DFT results

r²SCAN run on Fe6Al2C [P4/mmm] (remark: metallic, and in good metals electrons carry most of the heat) finished: K/μ = 2.05, compressional wave velocity = 6.39 km/s, shear wave velocity = 3.47 km/s, Debye-averaged speed of sound = 3.88 km/s, Debye characteristic temperature = 511 K, minimum lattice thermal conductivity κ_min = 1.5 W m-1 K-1
rev-vdW-DF2 run on Ta2PdSe6 [C2/m], S substituting for Se (site 2 of 3), 1 in 18 finished: D(E) averaged from about 0.4 eV below to about 0.4 eV above E_F = 0.182 states/eV per atom
r²SCAN+rVV10 run on SnHg₂Cu₂O₅ [No. 1] finished: mass per unit volume = 9.25 g/cm3, formation energy with respect to competing phases = 62 meV/atom, E_coh = 3.68 eV/atom, DOS at the Fermi level = 0.08 per eV per atom
r²SCAN run on TiHf₂O₆ [No. 136] finished: m_h* (Fröhlich model) = 2.0 mₑ, electron Fröhlich mass = 4.8 mₑ
r²SCAN run on LuSbS [No. 139], at the lattice parameters of LuSbSe finished: D(E) averaged from about 0.2 eV below to about 0.2 eV above E_F = 0.054 states/eV per atom
HSE run on BaNb2O6 [C2221], (001) surface, ending in Ba2O2 over 3 O, from the bulk band edges finished: surface electron affinity χ = 1.39 eV
r²SCAN run on Rh3InSnS2 [R-3m] finished: interband ε_2 at 0.5 eV = 13, interband ε_2 at 0.75 eV = 27, interband ε_2 at 1 eV = 25, interband ε_2 at 1.25 eV = 33, interband ε_2 at 1.5 eV = 25, interband ε_2 at 2 eV = 18
r²SCAN+U run on CoBaF₅ [No. 19] finished: Co quadrupolar coupling constant C_Q (absolute value) = 184 MHz, Co NQR frequency ν_NQR (highest line) = 39.4 MHz
r²SCAN run on Cu₃Pt₂Tb [No. 191] finished: mean atomic volume = 15.9 A^3/atom
r²SCAN run on Ti₂Si [No. 62] finished: mean atomic volume = 15.2 A^3/atom
r²SCAN run on CrB-type niobium monoboride [No. 63], [001], [010] shear strain component = +4.5% finished: D(E) averaged from about 0.2 eV below to about 0.2 eV above E_F = 0.229 states/eV per atom, average Fermi velocity = 6.124 10⁵ m/s, strain energy per atom = 14.46 meV/atom, shearing stress (τ) = 8.947 GPa
r²SCAN run on Cu₂K₂STe [No. 38] finished: mean atomic volume = 31.3 A^3/atom
r²SCAN run on Ge(110) contacted by Hf₂Si finished: specific interfacial energy = 0.627 J/m²
r²SCAN run on Sc₃P₂S [No. 71] finished: bulk modulus K = 104 GPa
r²SCAN run on Al₃AuMg₂ [No. 166] finished: D(E) averaged from about 0.2 eV below to about 0.2 eV above E_F = 0.373 states/eV per atom, Drude plasma energy ħω_p averaged over directions = 7.069 eV, unscreened plasma energy in the basal plane = 7.359 eV, unscreened plasma frequency along c = 6.451 eV, direction-averaged ρλ = 9.963 10⁻¹⁶ Ω m², basal-plane ρλ = 9.162 10⁻¹⁶ Ω m²
r²SCAN with HSE06 band edges run on CuLaS₂ [No. 14], Zr dopant on a La site (remark: further charges may be stable) finished: zero-phonon energy for hole capture at a centre of charge 0 = 1.66 eV, Franck–Condon shift for hole capture at charge 0 = 0.21 eV, mean energy of the phonons coupled to hole capture by a centre of charge 0 = 29 meV, lower-bound estimate of the Huang–Rhys parameter S for hole trapping in charge state 0 = 7.4, classical barrier ΔE_b for non-radiative hole capture in the 0 charge state = 2.48 eV, emission maximum assuming radiative hole capture by a center of charge 0 = 1.45 eV